Simulation summary

When Tl2AsHS4 in P1 is calculated with r²SCAN+rVV10, the hull distance is 44 meV atom⁻¹, the crystal binding energy relative to isolated atoms is 3.06 eV atom⁻¹, the calculated density is 5.31 g/cm³ and the ΔEf with SOC is -0.219 eV atom⁻¹.
When trigonal Mn2ZnO6 in P-31m, No. 162 is calculated with r²SCAN+U, the root-mean-square displacement of zinc along the c axis at 298 K is 0.089 Å, the u_rms,⊥c(Zn, 298 K) is 0.083 Å, the root-mean-square displacement of manganese along the c axis at 298 K is 0.073 Å, the u_rms,⊥c(Mn, 298 K) is 0.072 Å, the root-mean-square displacement of oxygen along the c axis at 298 K is 0.093 Å and the u_rms,⊥c(O, 298 K) is 0.080 Å.
When geikielite (TiMgO3) is calculated with PBEsol, the calculated energy band gap is 3.59 eV. In the lab, it shows a band gap of 3.7 eV (geikielite).
When ramsdellite TiO2 in Pnma is calculated with r²SCAN shifted to the HSE06 gap, the a-axis refractive index at 589 nm is 2.34, the refractive index at 589 nm for light polarized along b is 2.51 and the refractive index nc at 589 nm is 2.23. When TiO2 (rutile, P42/mnm) is measured, the refractive index is 2.58 (at 633 nm, in the basal plane, 298 K) and the refractive index is 2.9 (at 532 nm, along c, 298 K, bulk).
We ran r2SCAN on tetragonal Ga2InSc in P4/mmm, No. 123 and found that its Sc-site Vzz is -0.48 ×10²¹ V/m², its Sc-site field-gradient asymmetry parameter is 0.00, its magnitude of CQ(Sc) is 2.56 MHz, its Sc NQR frequency ν_NQR (highest line) is 0.548 MHz, its In-site Vzz is 9.83 ×10²¹ V/m² and its In-site field-gradient asymmetry parameter is 0.00.
We ran r²SCAN+SOC on holes in ZnC4O4·2H2O in C2/c (remark: The holes are so heavy that they may hop rather than move in bands, which the calculation assumes) and found that its maximum PF/τ at 300 K is 9.0 ×10¹⁰ W/(m K² s), its maximum PF/τ at 600 K is 11 ×10¹⁰ W/(m K² s) and its maximum PF/τ at 900 K is 12 ×10¹⁰ W/(m K² s).
When Ce5Al in P6/mmm is calculated with r2SCAN, the mean atomic volume is 26.1 Å3/atom.
When a neutral molybdenum vacancy in monoclinic MoY2O6 (molybdenum chemical potential at its upper limit) is calculated with r2SCAN, the variation of the total magnetic moment is 0.0 μB.
We ran r2SCAN on SrPd2CuGa4 in R-3m and found that its ε″ (interband, 0.5 eV) is 46, its ε″ (interband, 0.75 eV) is 34, its ε″ (interband, 1 eV) is 18, its ε″ (interband, 1.25 eV) is 18, its ε″ (interband, 1.5 eV) is 17 and its ε″ (interband, 2 eV) is 15.
When an ultrathin sheet of monoclinic GaAgP2S6 in C2, No. 5 (2L) is calculated with r²SCAN+D3(BJ), the cleavage energy Ecl is 0.31 J/m^2.
We ran HSE12s on rhombohedral Ga4BP4Sb in R3m, No. 160 (under an applied pressure of 6 GPa) and found that its calculated energy band gap is 0.00 eV.
We ran PBEsol on orthorhombic Pt5Mo3 in Pmm2, No. 25 and found that its mean atomic volume is 15.0 Å3/atom.
We ran HSE06 on tetragonal NbRuO4 (100) in P-42_1m, No. 113 (9.6 Å thick film) (remark: doubtful) and found that its calculated minimum vertical band gap is 0.894 eV.
When tetragonal CoMg2H5 is calculated with r2SCAN, the average LO phonon energy is 45 meV.
We ran r²SCAN+rVV10 with HSE06 band edges on a silicon vacancy in monoclinic Sr2Si2Se5 in P2_1/c, No. 14 (4e site at (0.49, 0.02, 0.69), most favorable growth conditions for the defect) (remark: further charges may be stable) and found that its charge-state +2 formation energy (EF at the VB maximum) is 0.69 eV, its charge-state +1 formation energy (EF at the VB maximum) is 1.45 eV, its charge-state 0 formation energy (EF at the VB maximum) is 2.02 eV, its charge-state -1 formation energy (EF at the VB maximum) is 3.66 eV, its charge-state -2 formation energy (EF at the VB maximum) is 5.40 eV and its charge-state -3 formation energy (EF at the VB maximum) is 7.60 eV.
When MnSnO4 in I-4m2 is calculated with r²SCAN+U, the n(Mn 3d) per atom summed over filled states is 4.8, the Mn 3d-band center vs. EF (occupied states) is -3.98 eV, the n(Sn 5s) per atom summed over filled states is 0.6, the Sn 5s-band center vs. EF (occupied states) is -6.69 eV, the n(Sn 5p) per atom summed over filled states is 0.8 and the Sn 5p-band center vs. EF (occupied states) is -4.31 eV.
We ran derived from AMSET without the carriers' screening of phonons (r²SCAN's bands fitted to HSE06's, with spin-orbit coupling), and from the phonons' Boltzmann equation (r²SCAN+rVV10) on ScInSe3 in Cmc21 and found that its n-type zT_max at 900 K with κ_lat extrapolated from 300 K is 0.75.
When monoclinic SnHgAu2SeTe3 in Cm, No. 8 is calculated with r2SCAN (remark: doubtful: this method may have relaxed the cell to another structure than the given one), the mean atomic volume is 31.6 Å3/atom.
When tetragonal Cd3Mg2TeS4 in I-4m2, No. 119 is calculated with r²SCAN and r²SCAN+rVV10, the largest electro-optic tensor element rij is 2.06 pm/V, the maximum electro-optic figure of merit n³r is 24.4 pm/V and the largest n³r divided by the dielectric constant along the field is 2.97 pm/V.
When monoclinic Mn8Ta3Sc in Cm, No. 8 is calculated with r2SCAN, the bulk modulus is 94 GPa.
We ran r²SCAN+rVV10 shifted to the HSE06 gap on monoclinic BiSmNa2Se4 in P2/m, No. 10 (remark: 4f levels left out) and found that its calculated onset–gap separation (E_onset − E_gap) is 0.45 eV, its photon energy at which the direct absorption coefficient reaches 10 μm⁻¹ is 3.11 eV, its direct absorption coefficient at 589 nm is 0.00 per μm and its photovoltaic efficiency limit of a 0.5 μm film from direct optical transitions is 8.9 %.
When monoclinic CsKOHI in P2_1/m, No. 11 is calculated with r²SCAN+rVV10, the magnitude of CQ(I) is 92.5 MHz and the I NQR frequency ν_NQR (highest line) is 27.7 MHz.
We ran HSE06 on Al on Hf's site next to Ga on Hf's site in HfZrO4 in Pc (an ordered alloy) (remark: the host may rearrange around Al_Hf–Ga_Hf(0)) and found that its metastable acceptor level (0/-1) above Ev is 2.03 eV and its metastable acceptor level (0/-1) below Ec is 3.55 eV.
We ran r²SCAN with HSE06 band edges on a zinc vacancy in trirutile ZnSb2O6 (remark: further charges may be stable) and found that its zero-phonon line (ZPL) for electron capture at q = -1 is 1.52 eV, its Franck–Condon shift for electron capture at charge -1 is 1.08 eV, its mean phonon energy of the q → q − 1 electron-capture transition with q = -1 is 54 meV, its lower limit of the Huang-Rhys parameter for electron capture at q = -1 is 19.9 and its classical barrier for electron capture by multiphonon emission at a center of charge -1 is 0.05 eV.